Computed values

At the r2SCAN meta-GGA level, monoclinic NaSc(SO4)2 [No. 12] shows an electron density-of-states effective mass of 4.5 mₑ, an effective density of states for electrons at room temperature of 2.4e+20 cm⁻³, an energy separation to the next conduction band of 0.26 eV, a hole effective mass mh* of 3.5 mₑ, a hole DOS mass mdh of 5.5 mₑ and an effective valence band density of states (300 K) of 3.3e+20 cm⁻³. At the r2SCAN meta-GGA level, tetragonal Ca2YSn9 [No. 123] shows an EFG Vzz (Ca) of 0.16 ×10²¹ V/m², an EFG asymmetry parameter η at the Ca site of 0.00, a magnitude of e²qQ/h at the Ca site of 0.155 MHz, a highest-frequency Ca NQR line of 0.033 MHz, an EFG Vzz (Y) of -1.03 ×10²¹ V/m² and an EFG asymmetry parameter η at the Y site of 0.00. At the r2SCAN meta-GGA level, monoclinic Ge2Sn3C3 [No. 6] (uniaxial strain ∥ [100]: +1.5%) shows a longest C–X distance (X = first-shell neighbor) of 2.255 angstrom and a mean transverse normal strain of -0.420 %. According to r2SCAN+rVV10, monoclinic C10H6N2S2 [No. 15] has a magnitude of e²qQ/h at the S site of 47.5 MHz and a highest-frequency S NQR line of 25.2 MHz. According to r2SCAN meta-GGA, cubic MgHfCuAu [No. 216] has a mean Bader charge on magnesium atoms of 1.59 e, a mean Bader charge on hafnium atoms of 1.61 e, a mean Bader charge on copper atoms of -1.01 e and a mean Bader charge on gold atoms of -2.19 e. According to r2SCAN+rVV10, monoclinic K2LaAcS4 [No. 10] has a 3p orbital population per K atom (occupied states) of 6.0, a VBM-referenced center of mass of the occupied K 3p partial DOS of -12.34 eV, a 5d orbital population per La atom (occupied states) of 1.7, a 4f orbital population per La atom (occupied states) of 0.2, a VBM-referenced center of mass of the occupied La 4f partial DOS of -0.48 eV and a 6d orbital population per Ac atom (occupied states) of 1.8. According to r2SCAN meta-GGA, the (11-1) monoclinic WO3 surface [No. 9] (remark: may be polar) has an E_surf of 0.62 J m-2. According to r2SCAN+rVV10, KSmSe2 [R-3m] (at 300 K) has a κ-weighted median phonon group velocity for transport along the least conductive direction of 0.96 km/s and a median relaxation time of heat-carrying phonons along the lowest-κ direction of 12 ps. At the r2SCAN+U level, tetragonal Ba2FeO4 [No. 139] shows an elastic shear modulus of 48.6 GPa, a Young's modulus of 126 GPa, a Poisson coefficient of 0.29, a calculated density of 6.22 g/cc, an inverse volume compressibility of 102 GPa and an A^U of 0.44. At the r2SCAN meta-GGA level, hexagonal AgTa4S8 [No. 194] shows a Drude plasma frequency of 2.07 eV, an rms electron group velocity at EF of 2.84 ×10⁵ m/s, a product of resistivity and mean free path of 33.4 ×10⁻¹⁶ Ω m², an ωp,min of 0.75 eV, a largest principal value of ωp of 2.48 eV and a ρ × λ (best axis) of 23.5 ×10⁻¹⁶ Ω m². According to HSE06 hybrid DFT, monoclinic Na2Al2As3 [No. 14] has a calculated Eg (direct) of 1.86 eV and a calculated band gap with SOC of 1.80 eV. According to r2SCAN meta-GGA, tetragonal LaCoRuSi2 [No. 119] has a Co–Si nearest-neighbor distance of 2.33 angstrom, a Ru–Si nearest-neighbor distance of 2.33 angstrom and a La–Si nearest-neighbor distance of 3.22 angstrom. At the r2SCAN meta-GGA level, orthorhombic Sr(ClO3)2 [No. 43] shows a position of the strongest Raman peak of 958 cm⁻¹, a % of total integrated Raman intensity in the dominant peak of 28, a scattering efficiency per unit path length and solid angle of the strongest Raman peak of 110 ×10⁻⁹ per cm per sr, a total Raman scattering efficiency of 400 ×10⁻⁹ per cm per sr and an orientationally averaged clamped-ion permittivity of 2.56. At the r2SCAN+U level, CaCrB3O7 [Cmme] shows a CBM effective mass of 2.00 mₑ. According to optB88-vdW, orthorhombic BaPdSb2 [No. 63] has a calculated band gap of 0.00 eV. At the r2SCAN meta-GGA level, hexagonal Ca3CuIn3Sn2 [No. 189] shows a mean Bader charge on calcium atoms of 1.36 e, a mean Bader charge on copper atoms of -0.69 e, a mean Bader charge on indium atoms of -0.25 e and a mean Bader charge on tin atoms of -1.31 e.